Compound & Symmetry & Case & Theory & Remark & Result \\
\hline
orthorhombic vanadium(III) oxide chloride & Pmmn, orthorhombic & - & r2SCAN+U+rVV10 & - & magnitude of C$_{Q}$(O) 1.22 MHz; highest O NQR frequency 0.365 MHz; principal component of the electric field gradient at the chlorine site -5.66 ×10²¹ V/m²; (V$_{xx}$ − V$_{yy}$)/V$_{zz}$ at the Cl site 0.14; magnitude of C$_{Q}$(Cl) 11.2 MHz; highest Cl NQR frequency 5.61 MHz \\
V2W3 & P-1 & - & r²SCAN & - & 400–700 nm absorption cross section per volume of a sphere in water in the small-particle limit 11 μm²/μm³; 700–1350 nm absorption cross section per volume of a sphere in water in the small-particle limit 4.3 μm²/μm³ \\
monoclinic copper indium fluoride Cu$_{2}$InF$_{6}$ & C2/m, monoclinic & - & r²SCAN & - & saturation magnetic polarisation J$_{s}$ 0.10 T; spin polarization of the density of states at the Fermi level -100 % \\
rhombohedral barium strontium zinc silicide BaSr$_{2}$Zn$_{2}$Si$_{2}$ & R-3m, rhombohedral & - & r2SCAN+rVV10 & - & ω$_{p}$ 1.82 eV; Fermi-surface rms average of v$_{F}$ 3.59 ×10⁵ m/s; ρ·λ 55.5 ×10⁻¹⁶ Ω m²; ħω_p,min 1.54 eV; maximum plasma frequency 1.94 eV; resistivity–mean free path product along the best axis 48.5 ×10⁻¹⁶ Ω m² \\
monoclinic MgCa$_{3}$PNI$_{2}$ & Pm, monoclinic & - & PET-MAD-S 1.6+D3(BJ) (machine-learned potential) & - & lowest optical phonon frequency at Γ (imaginary shown as negative) 57.09 cm^-1 \\
olivine-type Mg$_{2}$GeSe$_{4}$ & - & - & r²SCAN & - & maximum phonon frequency 323 cm^-1; maximum longitudinal phonon frequency at the Gamma point 320 cm^-1; average phonon wavenumber 169 cm^-1; first-moment Debye temperature 323 K; widest phononic band gap 0 cm^-1; zero-point energy 31.3 meV per atom \\
Ni2CoTi3(PO4)6 & P1 & - & r2SCAN+U & - & Co local moment -2.60 Bohr magnetons \\
tetragonal Co$_{2}$YSiP & I4mm, tetragonal & - & r²SCAN & - & Bader volume averaged over Y sites 13.9 Å^3; Bader volume averaged over Co sites 12.6 Å^3; Bader volume averaged over Si sites 14.2 Å^3; Bader volume averaged over P sites 17.3 Å^3 \\
monoclinic Ag$_{2}$TeSe$_{2}$ & C2/m, monoclinic & - & HSE & - & theoretical electronic band gap E$_{g}$ with SOC included 0.00 eV \\
hexagonal Cs$_{3}$B$_{6}$H$_{12}$Se$_{4}$Br & P6$_{3}$mc, hexagonal & (10-10) surface plane, terminated by half a layer of H$_{2}$Br$_{2}$ over 2 H & r²SCAN & - & offset of occupied surface levels above the VB edge 0.25 eV; mean tensile surface stress (τ$_{11}$ + τ$_{22}$)/2 0.0 N/m \\
a-O$_{66.67}$Zr$_{33.33}$ & - & $\mathrm{Au_{Zr}}$ center, site-to-site average & HSE & this method failed its lab check; a learned potential made the glass & (3−/−) level relative to the valence band maximum 2.76 eV; (3−/−) level's depth below the conduction band minimum 2.45 eV \\
orthorhombic Ir$_{3}$Ni intermetallic & Pmmm, orthorhombic & neutral $\mathrm{V_{Ni}}$ center, 32-site supercell & TM & - & DOS within ~0.4 eV of E$_{F}$ 1.140 states/eV per atom \\
hexagonal RaTl$_{3}$ intermetallic & P6$_{3}$/mmc, hexagonal & - & r²SCAN & - & ħω_p (intraband, unscreened) 3.67 eV; minimum unscreened plasma energy over polarizations 2.73 eV; lowest-energy plasmon 8.93 eV; localised surface plasmon Q factor (−ε$_{1}$/ε$_{2}$) for 633 nm light 0.27; solar absorptance of an opaque sample 38 %; visible light transmission (VLT) through a 10 nm film 24 % \\
Fm-3m TiN(100) on P4/mmm FePt(001) & - & - & r2SCAN+rVV10 & - & interfacial work of separation 2.58 J m⁻²; d$_{min}$ (film–substrate) 1.94 angstrom; ΔΦ (TiN relative to FePt) -1.70 eV \\
orthorhombic WTi$_{5}$Ge$_{2}$Si$_{2}$ & Cmmm, orthorhombic & (100) surface plane, t$_{film}$ = 7.1 Å & r²SCAN & - & surface energy 1.85 J m⁻² \\
tetragonal FeScBC & P4/nmm, tetragonal & - & r²SCAN & - & partial DOS of Sc 3d states at E$_{F}$ per eV and Sc atom 0.19; partial DOS of Fe 3d states at E$_{F}$ per eV and Fe atom 0.64; partial DOS of B 2p states at E$_{F}$ per eV and B atom 0.13; partial DOS of C 2p states at E$_{F}$ per eV and C atom 0.20 \\
Ag3Ga2Al & Pmmn & - & r²SCAN & - & absorptive part of the interband relative permittivity at 3 eV 13; absorptive part of the interband relative permittivity at 5 eV 3.2 \\
NaIn2TiI6 & P1, triclinic & - & r2SCAN+U+rVV10 & - & magnetic moment 0.10 μB/atom \\
a-Al$_{0.58}$Si$_{0.42}$O$_{0.68}$N$_{0.68}$ & - & - & r2SCAN+rVV10 & a learned potential made the glass & volumetric mass density 3.036 g cm⁻³; elastic modulus (E) 180.684 GPa; mean cationic coordination number ⟨CN⟩ 4.188; mean bond length 1.796 angstrom; ΔE$_{form}$ -2.097 eV per atom \\
trigonal silver chromium oxide Ag$_{2}$CrO$_{2}$ & P-3m1, trigonal & moments aligned in the same direction & GGA-PBEsol & - & a-axis lattice constant 2.913 angstrom; lattice constant c 8.651 angstrom; ρ$_{calc}$ 7.826 g cm⁻³; average nearest-neighbor distance ⟨d$_{NN}$⟩ 2.061 angstrom \\
K$_{0.5}$Ag$_{0.5}$Nb$_{0.5}$Sb$_{0.5}$O$_{3}$/SrTiO$_{3}$ interface grown on KTaO$_{3}$(001) & - & - & a dielectric-dependent hybrid+SOC & this method failed a lab check: barrier for electrons & CBO (SrTiO$_{3}$ relative to K$_{0.5}$Ag$_{0.5}$Nb$_{0.5}$Sb$_{0.5}$O$_{3}$) -0.473 eV \\
orthorhombic thallium zinc fluoride TlZn$_{2}$F$_{5}$ & Cmcm, orthorhombic & - & r2SCAN shifted to the HSE06 gap & - & photon energy hν at the 1 per micron onset of direct absorption 5.30 eV; theoretical absorption onset energy minus bandgap 0.76 eV; photon energy hν at the 10 per micron onset of direct absorption 5.38 eV; α$_{direct}$ at λ = 589 nm 0.00 per μm; ideal solar cell efficiency for a 0.5 μm thick absorber with direct absorption only 0.0 % \\
tetragonal barium lead aluminum sulfide BaPbAl$_{4}$S$_{8}$ & P422, tetragonal & - & PET-MAD-S 1.6 (machine-learned potential) & - & transverse elastic wave velocity in the polycrystal 2.554 km s⁻¹; elastic-constant Debye temperature T$_{D}$ 290.6 K \\
rhombohedral yttrium nickel titanium oxide Y$_{2}$NiTiO$_{6}$ & R3, rhombohedral & - & r2SCAN+U & - & Néel temperature 6.6 K; T$_{MFA}$ 7.9 K; Curie–Weiss temperature -5.5 K; energy span of the magnon dispersion 2.2 meV; fastest spin-wave speed 1.2 km s⁻¹ \\
Y2Zn3Ga4Al & P-4m2 & - & r²SCAN & - & wavelength of the dip in R(λ) 450 nm; dip reflectivity R$_{dip}$ 56 % \\
trigonal Al$_{3}$In$_{3}$NP$_{5}$ & P3m1, trigonal & at a pressure of 3 GPa & GGA-PBEsol & - & lowest optical phonon frequency at Γ (imaginary shown as negative) 35.37 cm^-1 \\
amorphous Si40Al36La24 oxide & - & - & r2SCAN+rVV10 & a learned potential made the glass & average Al Born effective charge Z* 2.73 e; average La Born effective charge Z* 3.95 e; average O Born effective charge Z* -1.88 e; average Si Born effective charge Z* 3.19 e \\
MgS/MgS0.75Te0.25 on MgS0.875Te0.125(001) & - & - & HSE06+SOC & - & CBO (MgS$_{0.75}$Te$_{0.25}$ relative to MgS) -0.0251 eV; VBO (MgS relative to MgS$_{0.75}$Te$_{0.25}$) -1.33 eV; theoretical bandgap of MgS 4.42 eV; theoretical bandgap of MgS$_{0.75}$Te$_{0.25}$ 3.06 eV \\
Rb2TmYTe4 & P2/m & - & r2SCAN+rVV10 shifted to the HSE06 gap & 4f levels left out & theoretical absorption onset energy minus bandgap 0.96 eV; photon energy hν at the 10 per micron onset of direct absorption 3.00 eV; α$_{direct}$ at λ = 589 nm 0.0087 per μm; ideal solar cell efficiency for a 0.5 μm thick absorber with direct absorption only 4.1 % \\
orthorhombic cesium praseodymium zinc telluride CsPrZnTe$_{3}$ & Cmcm, orthorhombic & - & r2SCAN+rVV10 & - & number of 5p electrons per cesium atom in filled states 6.0; VBM-referenced center of mass of the occupied Cs 5p partial DOS -8.39 eV; number of 5d electrons per praseodymium atom in filled states 2.0; number of 3d electrons per zinc atom in filled states 10; VBM-referenced center of mass of the occupied Zn 3d partial DOS -6.83 eV; number of 5s electrons per tellurium atom in filled states 1.8 \\
monoclinic bismuth gallium telluride BiGaTe & Pm, monoclinic & - & r2SCAN+rVV10 & - & Ga–Te nearest-neighbor distance 2.66 angstrom; Bi–Ga nearest-neighbor distance 2.71 angstrom \\
orthorhombic Zr$_{2}$ZnIn intermetallic & Cmmm, orthorhombic & - & HSE & - & DOS within ~0.2 eV of E$_{F}$ 0.562 states/eV per atom; mean carrier speed at the Fermi energy 4.034 10⁵ m/s \\